First-principles data

rVV10 gives cubic CSe2 (Pa-3) a m_h* (harmonic average over directions) of 1.057 m₀, a G_VRH of 3.68 GPa, a Young's modulus (Voigt–Reuss–Hill average) of 9.80 GPa, a second-order elastic constant C11 of 13.24 GPa and a second-order elastic constant C12 of 7.91 GPa. TASK predicts that monoclinic Pb5SnS2Te4 (Cm) has a m_h* (harmonic average over directions) of 0.205 m₀. r²SCAN-L predicts that trigonal InSc4YN6 (P-3m1) has a m_h* (harmonic average over directions) of 0.429 m₀. WC predicts that Mg2LuSbO6 (R3) has a m_h* (harmonic average over directions) of 2.683 m₀.